Simulation summary

According to r2SCAN+SOC, tetragonal Ba2 O1 P2 Sr2 (I4/mmm) (remark: The undoped crystal's own electrons and holes change the coefficient by 10 μV/K or more up to 10¹⁸ per cm³ at 900 K, and the second set's often at heavier doping and lower temperature too. Those values hang on the gap, and on giving electrons and holes the same relaxation time. r2SCAN usually makes a gap too narrow. HSE06 gives these bands a gap of 1.19 eV) has a undoped Seebeck coefficient (a, 600 K) of -260 μV/K, a undoped Seebeck coefficient (a, 900 K) of -254 μV/K, a undoped Seebeck coefficient (c, 600 K) of -226 μV/K and a undoped Seebeck coefficient (c, 900 K) of -161 μV/K.
At the r2SCAN+SOC level, hexagonal ZrO (P-62m) (remark: The undoped crystal's own electrons and holes change the coefficient by 10 μV/K or more up to 10²⁰ per cm³ at 300 K, up to 10²¹ at 600 K and up to 10²¹ at 900 K, and the second set's often at heavier doping and lower temperature too. Those values hang on the overlap, and on giving electrons and holes the same relaxation time. r2SCAN can close a real gap. HSE06 gives these bands no gap) shows a undoped Seebeck coefficient (a, 300 K) of -14 μV/K, a undoped Seebeck coefficient (a, 600 K) of -28 μV/K, a undoped Seebeck coefficient (a, 900 K) of -38 μV/K, a undoped Seebeck coefficient (c, 300 K) of 84 μV/K, a undoped Seebeck coefficient (c, 600 K) of 109 μV/K and a undoped Seebeck coefficient (c, 900 K) of 109 μV/K.
At the r2SCAN+SOC level, tetragonal Ag1 Al1 Ge1 Te4 (I4̄) (remark: The undoped crystal's own electrons and holes change the coefficient by 10 μV/K or more up to 10¹⁸ per cm³ at 600 K and up to 10¹⁹ at 900 K, and the second set's often at heavier doping and lower temperature too. Those values hang on the gap, and on giving electrons and holes the same relaxation time. r2SCAN usually makes a gap too narrow. HSE06 gives these bands a gap of 0.88 eV) shows a undoped Seebeck coefficient (a, 300 K) of 239 μV/K, a undoped Seebeck coefficient (a, 600 K) of 50 μV/K, a undoped Seebeck coefficient (a, 900 K) of 22 μV/K, a undoped Seebeck coefficient (c, 300 K) of -277 μV/K, a undoped Seebeck coefficient (c, 600 K) of -184 μV/K and a undoped Seebeck coefficient (c, 900 K) of -134 μV/K.
According to r2SCAN+SOC, monoclinic Ge1 Ni1 S3 (C2/m) (remark: The undoped crystal's own electrons and holes change the coefficient by 10 μV/K or more up to 10¹⁹ per cm³ at 900 K, and the second set's often at heavier doping and lower temperature too. Those values, of which some even have their sign reversed, hang on the gap, and on giving electrons and holes the same relaxation time. r2SCAN usually makes a gap too narrow) has a undoped Seebeck coefficient (600 K) of -580 μV/K and a undoped Seebeck coefficient (900 K) of -432 μV/K.
According to r2SCAN+SOC, monoclinic Bi1 P1 Sr2 Zn1 (P2₁/m) (remark: The undoped crystal's own electrons and holes change the coefficient by 10 μV/K or more up to 10¹⁸ per cm³ at 600 K and up to 10¹⁹ at 900 K, and the second set's often at heavier doping and lower temperature too. Those values hang on the gap, and on giving electrons and holes the same relaxation time. r2SCAN usually makes a gap too narrow) has a undoped Seebeck coefficient (third, 300 K) of 217 μV/K, a undoped Seebeck coefficient (third, 600 K) of 124 μV/K and a undoped Seebeck coefficient (third, 900 K) of 90 μV/K.
According to r2SCAN+SOC, orthorhombic As2 Ba1 Mg1 (Fmm2) (remark: The undoped crystal's own electrons and holes change the coefficient by 10 μV/K or more up to 10²⁰ per cm³ at 300 K, up to 10²¹ at 600 K and up to 10²¹ at 900 K, and the second set's often at heavier doping and lower temperature too. Those values, of which some even have their sign reversed, hang on the gap, and on giving electrons and holes the same relaxation time. r2SCAN usually makes a gap too narrow. HSE06 gives these bands a gap of 0.12 eV) has a undoped Seebeck coefficient (300 K) of -107 μV/K, a undoped Seebeck coefficient (600 K) of -99 μV/K and a undoped Seebeck coefficient (900 K) of -106 μV/K.
According to r2SCAN+SOC, CdInSbTe (R3m) (remark: The undoped crystal's own electrons and holes change the coefficient by 10 μV/K or more up to 10¹⁸ per cm³ at 600 K and up to 10¹⁹ at 900 K, and the second set's often at heavier doping and lower temperature too. Those values, of which some even have their sign reversed, hang on the gap, and on giving electrons and holes the same relaxation time. r2SCAN usually makes a gap too narrow. HSE06 gives these bands a gap of 0.55 eV) has a undoped Seebeck coefficient (a, 300 K) of -343 μV/K, a undoped Seebeck coefficient (a, 600 K) of -204 μV/K, a undoped Seebeck coefficient (a, 900 K) of -148 μV/K, a undoped Seebeck coefficient (c, 300 K) of -511 μV/K, a undoped Seebeck coefficient (c, 600 K) of -247 μV/K and a undoped Seebeck coefficient (c, 900 K) of -159 μV/K.
According to r2SCAN+SOC, monoclinic Ag1 Ga1 Se4 Zn2 (Pm) (remark: The undoped crystal's own electrons and holes change the coefficient by 10 μV/K or more up to 10¹⁹ per cm³ at 300 K, up to 10²⁰ at 600 K and up to 10²⁰ at 900 K, and the second set's often at heavier doping and lower temperature too. Those values, of which some even have their sign reversed, hang on the gap, and on giving electrons and holes the same relaxation time. r2SCAN usually makes a gap too narrow. HSE06 gives these bands a gap of 0.53 eV) has a undoped Seebeck coefficient (third, 300 K) of -129 μV/K, a undoped Seebeck coefficient (third, 600 K) of -116 μV/K and a undoped Seebeck coefficient (third, 900 K) of -106 μV/K.
At the HSE06+SOC level, BaPt4As6 (C2/c) shows a undoped Seebeck coefficient (900 K) of -84 μV/K.
At the r2SCAN+SOC level, monoclinic Sb2 Sr1 (P2₁/m) (remark: The undoped crystal's own electrons and holes change the coefficient by 10 μV/K or more up to 10¹⁹ per cm³ at 300 K, up to 10²⁰ at 600 K and up to 10²⁰ at 900 K, and the second set's often at heavier doping and lower temperature too. Those values, of which some even have their sign reversed, hang on the gap, and on giving electrons and holes the same relaxation time. r2SCAN usually makes a gap too narrow. HSE06 gives these bands a gap of 0.07 eV) shows a undoped Seebeck coefficient (300 K) of -8 μV/K, a undoped Seebeck coefficient (600 K) of -38 μV/K and a undoped Seebeck coefficient (900 K) of -51 μV/K.
According to r2SCAN+SOC, SrErCuS3 (Cmcm) has a undoped Seebeck coefficient (900 K) of -426 μV/K.
According to r2SCAN+SOC, rhombohedral Ag6 Ca1 F8 (R3̄) (remark: The undoped crystal's own electrons and holes change the coefficient by 10 μV/K or more up to 10¹⁸ per cm³ at 600 K and up to 10¹⁹ at 900 K, and the second set's often at heavier doping and lower temperature too. Those values, of which some even have their sign reversed, hang on the gap, and on giving electrons and holes the same relaxation time. r2SCAN usually makes a gap too narrow. HSE06 gives these bands a gap of 2.36 eV; The holes are so heavy that they may hop rather than move in bands, which the calculation assumes) has a undoped Seebeck coefficient (a, 600 K) of -848 μV/K, a undoped Seebeck coefficient (a, 900 K) of -574 μV/K, a undoped Seebeck coefficient (c, 600 K) of -857 μV/K and a undoped Seebeck coefficient (c, 900 K) of -579 μV/K.
According to r2SCAN+SOC, monoclinic Cu2 S5 Sr2 Zr1 (C2/m) (remark: The undoped crystal's own electrons and holes change the coefficient by 10 μV/K or more up to 10¹⁸ per cm³ at 300 K, up to 10¹⁹ at 600 K and up to 10²⁰ at 900 K, and the second set's often at heavier doping and lower temperature too. Those values, of which some even have their sign reversed, hang on the gap, and on giving electrons and holes the same relaxation time. r2SCAN usually makes a gap too narrow. HSE06 gives these bands a gap of 0.91 eV) has a undoped Seebeck coefficient (best conducting, 300 K) of -130 μV/K, a undoped Seebeck coefficient (best conducting, 600 K) of -159 μV/K, a undoped Seebeck coefficient (best conducting, 900 K) of -153 μV/K, a undoped Seebeck coefficient (second, 300 K) of -247 μV/K, a undoped Seebeck coefficient (second, 600 K) of 4 μV/K and a undoped Seebeck coefficient (second, 900 K) of 123 μV/K.
According to r2SCAN+SOC, tetragonal B4 Ir4 La1 (P4₂/n) (remark: The undoped crystal's own electrons and holes change the coefficient by 10 μV/K or more up to 10²¹ per cm³ at 300 K, up to 10²¹ at 600 K and up to 10²¹ at 900 K, and the second set's often at heavier doping and lower temperature too. Those values, of which some even have their sign reversed, hang on the overlap, and on giving electrons and holes the same relaxation time. r2SCAN can close a real gap. HSE06 gives these bands no gap) has a undoped Seebeck coefficient (300 K) of 4 μV/K, a undoped Seebeck coefficient (600 K) of 8 μV/K and a undoped Seebeck coefficient (900 K) of 13 μV/K.
According to r2SCAN+SOC, La2HfN2Se2 (I4/mmm) (remark: The undoped crystal's own electrons and holes change the coefficient by 10 μV/K or more up to 10¹⁸ per cm³ at 900 K, and the second set's often at heavier doping and lower temperature too. Those values hang on the gap, and on giving electrons and holes the same relaxation time. r2SCAN usually makes a gap too narrow. HSE06 gives these bands a gap of 1.59 eV) has a undoped Seebeck coefficient (a, 600 K) of -130 μV/K, a undoped Seebeck coefficient (a, 900 K) of -72 μV/K, a undoped Seebeck coefficient (c, 600 K) of 695 μV/K and a undoped Seebeck coefficient (c, 900 K) of 94 μV/K.
According to HSE06, hexagonal Ge1 Li1 Pr1 (P6̄2m) has a undoped Seebeck coefficient (600 K) of -38 μV/K and a undoped Seebeck coefficient (900 K) of -32 μV/K.
At the r2SCAN+SOC level, orthorhombic ordered W₀.₅Mo₀.₅Te₂ (Cmm2) (remark: The undoped crystal's own electrons and holes change the coefficient by 10 μV/K or more up to 10¹⁹ per cm³ at 900 K, and the second set's often at heavier doping and lower temperature too. Those values hang on the gap, and on giving electrons and holes the same relaxation time. r2SCAN usually makes a gap too narrow. HSE06 gives these bands a gap of 1.07 eV) shows a undoped Seebeck coefficient (600 K) of -106 μV/K and a undoped Seebeck coefficient (900 K) of -104 μV/K.
At the r2SCAN+SOC level, orthorhombic Ag3 Se2 Ta1 Te2 (Cmm2) shows a undoped Seebeck coefficient (900 K) of 438 μV/K.
At the r2SCAN+SOC level, monoclinic arsenic trisulfide (C2/m) (remark: The undoped crystal's own electrons and holes change the coefficient by 10 μV/K or more up to 10¹⁹ per cm³ at 900 K, and the second set's often at heavier doping and lower temperature too. Those values hang on the gap, and on giving electrons and holes the same relaxation time. r2SCAN usually makes a gap too narrow) shows a undoped Seebeck coefficient (best conducting, 600 K) of -446 μV/K, a undoped Seebeck coefficient (best conducting, 900 K) of -364 μV/K, a undoped Seebeck coefficient (second, 600 K) of 86 μV/K, a undoped Seebeck coefficient (second, 900 K) of -41 μV/K, a undoped Seebeck coefficient (third, 600 K) of 219 μV/K and a undoped Seebeck coefficient (third, 900 K) of 158 μV/K.
According to r2SCAN+SOC, Cu2InAlS4 (I-4) (remark: The undoped crystal's own electrons and holes change the coefficient by 10 μV/K or more up to 10¹⁸ per cm³ at 900 K, and the second set's often at heavier doping and lower temperature too. Those values hang on the gap, and on giving electrons and holes the same relaxation time. r2SCAN usually makes a gap too narrow. HSE06 gives these bands a gap of 2.06 eV) has a undoped Seebeck coefficient (a, 900 K) of -513 μV/K and a undoped Seebeck coefficient (c, 900 K) of -450 μV/K.
According to HSE06+SOC, Bi3AsTe3 (P21/m) has a undoped Seebeck coefficient (third, 300 K) of -137 μV/K, a undoped Seebeck coefficient (third, 600 K) of -114 μV/K and a undoped Seebeck coefficient (third, 900 K) of -109 μV/K.
According to r2SCAN+SOC, spinel tin nitride (Fd3̄m) (remark: The undoped crystal's own electrons and holes change the coefficient by 10 μV/K or more up to 10¹⁹ per cm³ at 900 K, and the second set's often at heavier doping and lower temperature too. Those values, of which some even have their sign reversed, hang on the gap, and on giving electrons and holes the same relaxation time. r2SCAN usually makes a gap too narrow. HSE06 gives these bands a gap of 1.64 eV) has a undoped Seebeck coefficient (600 K) of -584 μV/K and a undoped Seebeck coefficient (900 K) of -364 μV/K.
At the r2SCAN+SOC level, tetragonal Ag2 Bi2 O2 S1 Se1 (P4mm) (remark: The undoped crystal's own electrons and holes change the coefficient by 10 μV/K or more up to 10¹⁸ per cm³ at 600 K and up to 10¹⁹ at 900 K, and the second set's often at heavier doping and lower temperature too. Those values, of which some even have their sign reversed, hang on the gap, and on giving electrons and holes the same relaxation time. r2SCAN usually makes a gap too narrow. HSE06 gives these bands a gap of 0.92 eV) shows a undoped Seebeck coefficient (a, 300 K) of -286 μV/K, a undoped Seebeck coefficient (a, 600 K) of -183 μV/K, a undoped Seebeck coefficient (a, 900 K) of -156 μV/K, a undoped Seebeck coefficient (c, 300 K) of -373 μV/K, a undoped Seebeck coefficient (c, 600 K) of -222 μV/K and a undoped Seebeck coefficient (c, 900 K) of -146 μV/K.
At the r2SCAN+SOC level, monoclinic Ba1 P3 Pt2 (P2₁/c) (remark: The undoped crystal's own electrons and holes change the coefficient by 10 μV/K or more up to 10¹⁸ per cm³ at 300 K, up to 10²⁰ at 600 K and up to 10²⁰ at 900 K, and the second set's often at heavier doping and lower temperature too. Those values hang on the gap, and on giving electrons and holes the same relaxation time. r2SCAN usually makes a gap too narrow. HSE06 gives these bands a gap of 0.46 eV) shows a undoped Seebeck coefficient (third, 300 K) of -103 μV/K, a undoped Seebeck coefficient (third, 600 K) of -182 μV/K and a undoped Seebeck coefficient (third, 900 K) of -158 μV/K.